r²SCAN+rVV10 predicts that the RuAl(110)–baddeleyite-structured ZrO2(001) interface has an equilibrium interfacial distance d_0 of 1.53 Å.
r²SCAN+rVV10 predicts that the Ti(0001)–NiSi2(111) interface has an equilibrium interfacial distance d_0 of 1.68 Å.
r²SCAN+rVV10 predicts that the Cu(001)–BaO-terminated BaSnO3(001) interface has an equilibrium interfacial distance d_0 of 2.48 Å.
r²SCAN+rVV10 gives Tl(0001) on WO3(010) (monoclinic tungsten trioxide structure) an equilibrium interfacial distance d_0 of 1.74 Å.
r²SCAN+rVV10 gives TiN(001) on SrF2(111) (fluorite structure) an equilibrium interfacial distance d_0 of 2.12 Å.
r²SCAN+rVV10 predicts that the Pt(111)–tetragonal zirconia-structured ZrO2(101) interface has an equilibrium interfacial distance d_0 of 2.04 Å.
r²SCAN+rVV10 predicts that the CuPd(110)–SrF2(110) interface has an equilibrium interfacial distance d_0 of 2.47 Å.
r²SCAN+rVV10 gives the Ce(001)–ZrO2-terminated BaZrO3(001) interface an equilibrium interfacial distance d_0 of 2.09 Å.
r²SCAN+rVV10 gives the Ni(111)–LiCl(001) interface an equilibrium interfacial distance d_0 of 2.64 Å.
r²SCAN+rVV10 gives the Ir(001)–polar orthorhombic hafnia-structured HfO2(210) interface an equilibrium interfacial distance d_0 of 2.08 Å.